First-principles data

IBr3 (space group P-1) / HSE06+D3 / longest Br–X distance (X = first-shell neighbor): 3.817 angstrom